Computed values

crystal & symmetry & case & theory & remark & result \\
\hline
Ba$_{8}$PbGeP$_{2}$ & P4/mmm, #123 & (1,1) superlattice & PET-OMat-S (machine-learned potential) & - & cell volume per atom 42.9 Å3/atom \\
PdF2-type MgF$_{2}$ & - & - & r2SCAN & - & elastic constant C$_{11}$ 203 GPa; elastic constant C$_{12}$ 72.3 GPa; elastic constant C$_{44}$ 61.9 GPa \\
Ni2Th7O12 & Cmmm & - & r2SCAN & - & heat of formation -3.58 eV/atom \\
La$_{8}$InAl$_{7}$O$_{24}$ & Pm-3m, #221 & - & r2SCAN & - & m*$_{DOS}$ (electrons) 0.96 mₑ; N$_{c}$ at room temperature 2.3e+19 cm^-3; gap to the next-higher conduction band 0.00 eV; hole effective mass 1.7 mₑ; m*$_{DOS}$,h 6.2 mₑ; effective density of states for holes at room temperature 3.9e+20 cm^-3 \\
amorphous C80H20 at 2.310 g/cm³ & - & - & r²SCAN+rVV10 & a learned potential made the glass; this method failed its lab check; its conductivities tend to be low & Allen-Feldman thermal conductivity at 600 K 2.30 W/m-K \\
Ga$_{5}$As$_{3}$Se$_{3}$ & Pmm2, #25 & - & r²SCAN+rVV10 & - & energy above hull (E$_{hull}$) 7 meV/atom; cohesive energy of the solid 3.50 eV/atom; crystal density 5.17 g/cc \\
Tl$_{3}$VSe$_{4}$ & I-43m, #217 & - & r²SCAN+rVV10 and r²SCAN & - & maximum longitudinal piezoelectric stress coefficient 0.64 C m⁻²; magnitude of the hydrostatic piezoelectric coefficient d$_{h}$ 0.0 pC/N; longitudinal g$_{max}$ 261 mV m/N; maximum k_t² 6.1 %; k²_max (thickness-shear mode) 25.1 %; maximum clamped-film piezoelectric constant e$_{31}$,f 0.98 C m⁻² \\
Co$_{2}$NiIr$_{3}$ & Cmmm, #65 & - & r²SCAN+SOC & - & MCA constant 6.26 MJ/m³; magnetic anisotropy energy (MAE) 0.98 meV per magnetic atom; net spin magnetization 0.14 T \\
Co$_{3}$IrSe$_{8}$ & C2/m, #12 & - & r²SCAN+rVV10 & - & average interband ε₂ between 800 and 2500 nm 25 \\
CsRb$_{3}$AuICl$_{2}$ & Pm, #6 & - & r²SCAN+D3(BJ)-ATM & - & calculated E$_{gap}$ 3.54 eV \\
Sr2Pd2Au15 & R-3m & - & r2SCAN & - & bare Drude plasma energy 5.38 eV; minimum unscreened plasma energy over polarizations 4.86 eV; LSPR quality factor −ε′/ε″ (λ = 633 nm) 0.52; solar absorptance of an opaque sample 35 %; daylight transmittance of a 10 nm film 34 %; width of the hyperbolic region 0.00 eV \\
BaRu2O6 & P-31m & - & r2SCAN & - & cell volume per atom 14.9 Å3/atom \\
GaAl$_{7}$N$_{4}$As$_{4}$ & R3m, #160 & - & r²SCAN+D3(BJ)-ATM & - & DOS near E$_{F}$ (about ±0.4 eV) 0.075 states/eV per atom \\
K$_{2}$Ag$_{4}$S$_{3}$ & C2/m, #12 & potassium vacancy, 4i site, fractional coordinates 0.17, 0, 0.34, growth regime where this defect forms most readily & r²SCAN with HSE06 band edges & - & defect formation energy at the valence band maximum (q = 0) 1.00 eV; defect formation energy at the valence band maximum (q = -1) 1.03 eV \\
Rb2PtAs2 & Cmcm & (110) surface, ending in Rb over As and Rb & r²SCAN+rVV10 & The ionisation energy lies outside the usual range, so it may be wrong & E$_{CBM}$ − E$_{SS}$ (lowest unoccupied surface state) 0.13 eV; mean in-plane tensile surface stress 0.2 N/m \\
TiGe2O6 & P-31m & on the lattice of ZrGe2O6 & r2SCAN & - & nearest-neighbor distance averaged over all atoms 1.943 Å; ⟨d$_{NN}$⟩ (Ti site, 6-fold coordination) 2.064 Å \\
ScS & P6$_{3}$/mmc, #194 & (11-20) face, 7.2 Å thick layer & BEEF-vdW & - & DOS near E$_{F}$ (about ±0.4 eV) 0.751 states/eV per atom \\
melt-quenched amorphous germanium-arsenic-sulfur (13 at.% Ge, 39 at.% As and 48 at.% S) & - & - & r²SCAN+D3 & a learned potential made the glass & formation energy per atom (ΔE$_{f}$) -0.104 eV/atom \\
double perovskite Sr$_{2}$InOsO$_{6}$ & - & - & r²SCAN shifted to the HSE06 gap & - & refractive index at 589 nm nearly normal to the ab plane 2.23; index of refraction at 32° to the a-axis for a wavelength of 589 nm 2.24; principal refractive index at 589 nm (32° from b) 2.28 \\
Ti$_{2}$TaZn & P4/mmm, #123 & - & r2SCAN & - & interband contribution to ε$_{2}$ at 3 eV 18; interband contribution to ε$_{2}$ at 5 eV 6.4 \\
NiSnO$_{3}$ & R-3, #148 & -1.5% [11-20] uniaxial strain & PBEsol & - & min. optical phonon freq. at Γ (imag. as negative) 139.2 cm^-1 \\
Tl$_{3}$IF$_{2}$ & P2$_{1}$/m, #11 & - & r²SCAN+rVV10 shifted to the HSE06 gap & - & index of refraction at 14° to the a-axis for a wavelength of 589 nm 2.38; refractive index along the b axis at 589 nm 2.38; refractive index at 23° from [001] at a wavelength of 589 nm 2.45 \\
Si$_{4}$Ge$_{3}$C & P-43m, #215 & - & LDA & - & DOS near E$_{F}$ (about ±0.4 eV) 0.094 states/eV per atom; mixing energy relative to SiC and SiGe in the F-43m structure 265.2 meV/atom \\
Lu deposited on ZnTe (001) & - & - & r²SCAN with HSE06 band edges & this method failed a lab check: a barrier's change between two contacts on one III–V crystal; this method failed a lab check: a barrier's change between two nitrides or other such compounds on Si or Ge & n-type Schottky barrier 0.682 eV; p-type Schottky barrier 1.28 eV \\
melt-quenched amorphous antimony-selenium-sulfur (15 at.% Sb, 51 at.% Se and 34 at.% S) & - & - & r²SCAN+rVV10 & a learned potential made the glass; this method failed its lab check; its conductivities tend to be low & Allen-Feldman thermal conductivity at room temperature 0.143 W/m-K; thermal diffusivity at room temperature 0.107 mm²/s \\
HfZrO4 & Pc & Ta on Hf's site next to Y on Hf's site, an ordered alloy & PBE0 & some electrons of Ta_Hf–Y_Hf(-5) may be the host's own; Ta_Hf–Y_Hf(-5) may not be converged; some electrons of Ta_Hf(-4) may be the host's own & E$_{bind}$ (positive if bound) for (Ta$_{Hf}$-Y$_{Hf}$)′′′′′ formed from Ta$_{Hf}$′′′′ + Y$_{Hf}$′ -0.37 eV \\
CsRuO4(O2)Cl & P-1 & - & r2SCAN & - & calculated E$_{gap}$ 0.97 eV \\
MgGa$_{2}$O$_{4}$ & R3m, #160 & - & r2SCAN & - & max. polar LO freq. 729 cm^-1 \\
CoTi(PO$_{4}$)$_{2}$ & P1, #1 & - & r²SCAN+U & - & m*$_{DOS}$ (electrons) 11 mₑ; N$_{c}$ at room temperature 9.1e+20 cm^-3; energy difference from the first conduction band to the next with the same spin 0.10 eV; opposite-spin CB edge relative to the overall CB minimum 0.00 eV; m*$_{DOS}$,h 13 mₑ; effective density of states for holes at room temperature 1.2e+21 cm^-3 \\
MnNiPtCu & F-43m & - & r2SCAN & - & site-projected magnetic moment of Mn 3.79 μ_B; site-projected magnetic moment of Ni 0.74 μ_B; site-projected magnetic moment of Pt 0.24 μ_B; site-projected magnetic moment of Cu -0.04 μ_B \\
Sc$_{3}$OsC$_{4}$ & C2/m, #12 & - & r²SCAN+SOC & The undoped crystal's own electrons and holes change the coefficient by 10 μV/K or more up to 10²¹ per cm³ at 300 K, up to 10²¹ at 600 K and up to 10²¹ at 900 K, and the second set's often at heavier doping and lower temperature too. Those values hang on the overlap, and on giving electrons and holes the same relaxation time. r2SCAN can close a real gap. HSE06 gives these bands no gap & σ/τ at zero doping and T = 300 K 140 ×10¹⁸ per Ω m s; σ/τ at zero doping and T = 600 K 140 ×10¹⁸ per Ω m s; σ/τ at zero doping and T = 900 K 140 ×10¹⁸ per Ω m s \\
melt-quenched amorphous germanium-arsenic-tellurium (10 at.% Ge, 13 at.% As and 77 at.% Te) & - & - & r²SCAN+rVV10 & a learned potential made the glass; this method failed its lab check; its conductivities tend to be low & Allen-Feldman thermal conductivity at room temperature 0.126 W/m-K; thermal diffusivity at room temperature 0.109 mm²/s \\